Computed values

We ran r²SCAN on Sn7Mg12Ba2 (P-3) and found that its unit cell volume (21 atoms) is 556.3 Å³.